formula, symmetry, case, theory, remark, result
ZnInGeAs3, "Cm, No. 8", "As vacancy, Wyckoff 2a (0.51, 0, 0.23), at the chemical potential limit that most favors the defect", r2SCAN+rVV10 with HSE06 band edges, further charges may be stable, formation energy with Fermi level at valence band top (charge +1) 1.91 eV; formation energy with Fermi level at valence band top (charge 0) 2.14 eV; formation energy with Fermi level at valence band top (charge -1) 2.49 eV
PdGeSeS2, C2/m, "F on S's site, site 4i at 0.13 0 0.96, in the growth that favours it most", r2SCAN+rVV10 with HSE06 band edges, -, formation energy with Fermi level at valence band top (charge +1) 0.34 eV; formation energy with Fermi level at valence band top (charge 0) 1.49 eV; formation energy with Fermi level at valence band top (charge -1) 2.81 eV
Li8N2Se, "I41md, No. 109", "Li vacancy, Wyckoff 4a (0, 0, 0.42), at the chemical potential limit that most favors the defect", r2SCAN with HSE06 band edges, further charges may be stable, formation energy with Fermi level at valence band top (charge 0) 1.12 eV; formation energy with Fermi level at valence band top (charge -1) 1.94 eV
titanium dioxide(B), -, "Li interstitial, in the growth limit that most favours this defect", r2SCAN with HSE06 band edges, further charges may be stable, formation energy with Fermi level at valence band top (charge +1) -3.59 eV